DFT results

formula; space group; system; method; remark; magnetic moment per atom [μ_B/atom]
tetragonal Fe4N3; I4/mmm, #139; spins ferromagnetic; rMS-RPBEl; -; 1.14
ilmenite-type cobalt titanate; -; -; SCAN+rVV10; -; 0.60
CaAgCdO3; P-1; -; r2SCAN meta-GGA; -; 0.00
orthorhombic IrRuPt2O8; Immm, #71; -; r2SCAN-L; doubtful: the cells may be in different spin or electronic states, so their differences needn't come from the stated change; 0.13
monoclinic BaNi(SO4)2; C2/m, #12; -; r2SCAN+U; -; 0.00
monoclinic KAcRhO3; C2/m, #12; -; r2SCAN meta-GGA; -; 0.00
monoclinic Tl2Cu(SeO3)2; C2/m, #12; -; r2SCAN+U+rVV10; -; 0.00
triclinic C11H10Cl2N2NiO; P-1, #2; -; r2SCAN+rVV10; -; 0.07
TiFeNiIr; Pmmm; -; r2SCAN meta-GGA; -; 0.67
monoclinic La3Co4Ge4; C2/m, #12; -; r2SCAN meta-GGA; -; 0.00
Fe2Ta2Te5Se; Pm; -; r2SCAN+D3(BJ); -; 0.47
orthorhombic Ca3LaGe4; Pmm2, #25; -; r2SCAN meta-GGA; -; 0.05